triclinic BaZrI6O18 (space group P-1) by DFT-r2SCAN -> hole mass along an axis tilted 16° from [110] 10 m₀, effective mass of holes at 9° to the c-axis 18 m₀, hole mass along an axis tilted 20° from [1−10] 23 m₀